Compound & Space group & Functional & Remark & Result \\
\hline
sodium hexafluorobismuthate & R$\bar{3}$ & LDA & doubtful: it relaxed to a cell whose proportions differ from the given one's by over 8% & unit cell volume (hexagonal axes, Z = 3) 318.8 Å³ \\
SrTiNi2 & P4/mmm & r2SCAN & - & unit cell volume (Z = 1) 70.36 Å³; volume per atom 17.59 Å³ \\
CoCuMgNiSe$_4$ & P3m1 & r²SCAN+rVV10 & - & unit cell volume (8 atoms) 140.1 Å³; volume per atom 17.51 Å³ \\
AlP$_3$Sb$_2$ & Cm & PBEsol & - & unit cell volume 237.7 Å³; number of atoms in the cell 12 \\
HgMg$_2$ & P4/nmm & r2SCAN & - & unit cell volume 131.1 Å³; number of formula units Z 2 \\
Al$_{12}$Ga & R$\bar{3}$m & r2SCAN & - & unit cell volume (hexagonal axes, Z = 3) 624.4 Å³ \\
CGaZr$_3$ & Pm$\bar{3}$m & PBEsol & - & unit cell volume 88.89 Å³; number of formula units Z 1 \\
Ba$_5$I$_2$O$_{12}$ & Pnma & r2SCAN & - & unit cell volume (Z = 4) 1245 Å³ \\
C15 Al$_2$Pu & - & MACE-MPA-0 (machine-learned potential) & not the ground state & unit cell volume (24 atoms) 481.0 Å³ \\
LiBe(CO3)F & P63 & HSE06 & - & unit cell volume (Z = 2) 167.2 Å³ \\
C$_2$MoSc & P6$_3$/mmc & PBEsol & - & unit cell volume (Z = 2) 86.67 Å³ \\
C15 Au$_2$Na & - & PBE & - & unit cell volume (24 atoms) 500.5 Å³ \\
MgPd & P4/mmm & r2SCAN & - & unit cell volume (Z = 1) 31.26 Å³; volume per atom 15.63 Å³ \\
Ba2ZnSi2O7 & C2/c & r²SCAN+rVV10 & - & unit cell volume 704.6 Å³; number of formula units Z 4 \\
Al$_2$As$_7$B$_2$In$_4$Sb & Amm2 & r2SCAN & - & unit cell volume (32 atoms) 754.5 Å³ \\
Ag$_6$Cd$_3$Li$_3$Sn$_4$ & Cm & PBE & - & unit cell volume 638.3 Å³; number of atoms in the cell 32 \\
F$_6$GeHg & R$\bar{3}$ & PBEsol & - & unit cell volume (hexagonal axes, Z = 3) 331.3 Å³ \\
HfN$_8$TiZr$_6$ & P2/m & PBEsol & - & unit cell volume 183.4 Å³; number of formula units Z 1; volume per atom 11.46 Å³ \\
Ba$_2$Mg$_2$S$_3$Se & Pmm2 & PET-MAD-S 1.6 (machine-learned potential) & - & unit cell volume 210.3 Å³; number of atoms in the cell 8; volume per atom 26.29 Å³ \\
Ti2MoGeSi5 & C2 & HSE06 & - & unit cell volume 249.7 Å³; number of atoms in the cell 18 \\
Al$_2$LiPt & Fm$\bar{3}$m & PET-OMat-S (machine-learned potential) & - & unit cell volume (Z = 4) 225.6 Å³ \\
Ba$_4$Ge$_4$MgZn$_3$ & I$\bar{4}$2m & SevenNet-l3i5 (machine-learned potential) & - & unit cell volume 676.7 Å³; number of formula units Z 2; volume per atom 28.20 Å³ \\
BaZrAg & P4/nmm & r²SCAN+SOC & - & unit cell volume (Z = 2) 185.9 Å³ \\
infinite-layer CaCuO$_2$ & - & PET-MAD-S 1.6 (machine-learned potential) & - & unit cell volume 46.42 Å³; number of formula units Z 1; volume per atom 11.60 Å³ \\
lead dibromide & P4$_2$/mnm & r²SCAN+rVV10 & - & unit cell volume 226.6 Å³; number of atoms in the cell 6 \\
CrMnO$_6$V & P$\bar{4}$2$_1$m & r²SCAN+U & - & unit cell volume (Z = 2) 172.3 Å³ \\
Pb3Si3N8 & R3 & PBEsol & - & unit cell volume (hexagonal axes, Z = 3) 537.6 Å³; volume per atom 12.80 Å³ \\
Ce$_4$O$_{10}$Pa & I4/mmm & r2SCAN & - & unit cell volume (30 atoms) 405.6 Å³ \\
BPd$_5$ & P2$_1$/c & r2SCAN & - & unit cell volume 331.9 Å³; number of formula units Z 4 \\
Al$_2$As$_3$Ga & Imm2 & r2SCAN & - & unit cell volume (Z = 2) 274.0 Å³ \\
BrCl$_2$CrTl & Cmcm & r2SCAN & - & unit cell volume 552.4 Å³; number of formula units Z 4 \\
Al$_2$O$_8$PTa & P2 & PET-OMAD-S (machine-learned potential) & - & unit cell volume 108.6 Å³; number of formula units Z 1; volume per atom 9.048 Å³ \\